Computed values

Task: estimate the r²SCAN result for B3 OZn.
Answer: molar heat capacity at constant volume at 50 K 8.0 J/(mol K), molar heat capacity at constant volume at 100 K 18.2 J/(mol K), molar heat capacity at constant volume at 200 K 32.2 J/(mol K), molar heat capacity at constant volume at 298 K 39.8 J/(mol K), molar heat capacity at constant volume at 600 K 47.0 J/(mol K) and molar heat capacity at constant volume at 1000 K 48.8 J/(mol K)
As measured, OZn (hexagonal, P63mc) has a heat capacity of 40.2 J/(mol K) (single crystal).